Y2GaSe in Cmcm, orthorhombic
functional: r²SCAN
shear modulus: 51.0 GPa
E-modulus: 126 GPa
ν: 0.23
volumetric mass density: 5.68 g/cm^3
B: 78.1 GPa
universal anisotropy: 0.68

Zn3MnSe4 in P-43m, cubic, at 300 K
functional: r²SCAN
lattice thermal conductivity: 13 W/(m·K)
lattice contribution to thermal conductivity in the isotopically pure limit: 13 W/(m·K)
κph with boundary scattering for 100 nm grains: 6.0 W/(m·K)
thermal diffusivity due to phonons: 7.6 mm²/s
constant-volume volumetric heat capacity ρc_v: 1.68 MJ/(m³ K)
mode-heat-capacity-weighted average anharmonic linewidth as a percentage of frequency: 1.0